Crystal & Symmetry & Theory & Remark & Result \\
\hline
KAgMgSeS & P-1 & PBEsol & - & B$_0$ 19 GPa \\
In$_3$P$_2$As & Pmm2 & AM05 & doubtful: it includes the strain energy of another functional's geometry & ΔE$_f$ -0.21 eV atom⁻¹ \\